{"formula": "La3Se4", "sg": "I-43d", "xc": "HSE06+D3", "total moment μ_tot [μB per formula unit]": 0.00}
{"formula": "rhombohedral Y3O", "sg": "R-3c", "xc": "r²SCAN", "net magnetic moment [μB/formula unit]": 0.00}
{"formula": "tetragonal Ti5NbSb2", "sg": "P-4m2", "xc": "PBE", "total magnetic moment [μB/formula unit]": 0.00}
{"formula": "rhombohedral KAlSiO4", "sg": "R-3m", "xc": "r2SCAN+rVV10", "total magnetic moment per formula unit [μB]": 0.00}
{"formula": "rhombohedral Ti2Co3Al3", "sg": "R3m", "xc": "PBEsol", "remark": "another spin order may be lower", "net moment [μB/formula unit]": 4.33}
{"formula": "Fe2GaP", "sg": "P21", "xc": "PBEsol", "remark": "another spin order may be lower", "magnetic moment per formula unit [μB]": 1.98}
{"formula": "monoclinic MgMnV2O6", "sg": "Cm", "xc": "r2SCAN+U", "total magnetic moment per formula unit [μB]": 0.00}
{"formula": "monoclinic Ba2ErCl7", "sg": "P2_1/c", "xc": "r2SCAN+rVV10", "remark": "4f moments left out", "total moment μ_tot [μB per formula unit]": 0.00}
{"formula": "orthorhombic Sr2AuNpS5", "sg": "Cmc2_1", "xc": "r²SCAN", "total spin moment [μB per formula unit]": 0.00}
{"formula": "orthorhombic Gd2MnN3", "sg": "Immm", "xc": "r²SCAN", "magnetic moment [μB per formula unit]": 0.00}
{"formula": "monoclinic Li6AlN3", "sg": "C2/m", "xc": "PBE", "net magnetic moment [μB/formula unit]": 0.00}
{"formula": "hexagonal Fe3SeS2", "sg": "P-62m", "xc": "r²SCAN", "total spin moment [μB/formula unit]": 0.00}